Simulation summary

According to r2SCAN with HSE06 band edges, a N-on-O antisite defect in BaSi6ON8 (space group Imm2, orthorhombic) has a trap level E_t − E_v (-/0) of 1.60 eV and a trap depth E_c − E_t (-/0) of 4.02 eV.